Computed values

At the r2SCAN meta-GGA level, 19H-SiC shows a powder SHG coefficient of 5.97 pm/V, a maximum second-order NLO coefficient d for co-polarized fundamental and SH waves of 9.62 pm/V and a Miller δ of 0.034 pm/V.

According to r2SCAN meta-GGA, orthorhombic C6H12Cl2GeSe2 in Cmc21 has a powder SHG coefficient of 0.95 pm/V, a maximum second-order NLO coefficient d for co-polarized fundamental and SH waves of 1.70 pm/V and a Miller δ of 0.049 pm/V.

At the r2SCAN meta-GGA level, monoclinic ordered RuSb0.5As1.5 in Pm shows a powder SHG coefficient of 52.3 pm/V, a maximum second-order NLO coefficient d for co-polarized fundamental and SH waves of 102 pm/V and a Miller δ of 0.007 pm/V.

At the r2SCAN meta-GGA level, hexagonal Ba4OCl6 in P63mc shows a powder SHG coefficient of 0.22 pm/V, a maximum second-order NLO coefficient d for co-polarized fundamental and SH waves of 0.54 pm/V and a Miller δ of 0.028 pm/V.